Calculated properties

Within revPBE+D3, TaCl3 (space group C2/m) is found to have a unit-cell volume of 358.1 Å³ and a number of formula units Z of 4. Cd3Se2Te (space group C222) was studied in r²SCAN, where its unit cell volume equals 741.1 Å³ and its number of atoms in the cell equals 24. Cd5Hg3S8 (space group P3m1) was studied in PET-OMat-S (machine-learned potential), where its conventional cell volume equals 423.8 Å³ and its number of atoms in the cell equals 16. Within SevenNet-l3i5 (machine-learned potential), LiLuZn (space group P-62m) is found to have a volume of the unit cell (Z = 3) of 180.8 Å³. PdGe (palladium monogermanide) (space group P63/mmc) was studied in r²SCAN, where its unit cell volume equals 67.36 Å³, its number of formula units Z equals 2 and its volume per atom equals 16.84 Å³. Within LDA, LaSb2O4I (space group P4/mmm) is found to have a cell volume V (8 atoms) of 139.1 Å³. AlW5 (space group Cmmm) was studied in PET-OMat-S (machine-learned potential), where its unit cell volume equals 191.6 Å³ and its number of formula units Z equals 2. Within GGA-PBEsol, YC (yttrium monocarbide) (space group Cmcm) is found to have a volume of the unit cell (Z = 4) of 125.0 Å³.